DFT results

- ordered HgSe0.5S0.5 (P1, triclinic): r²SCAN+D3(BJ) V/N 25.3 Å^3/atom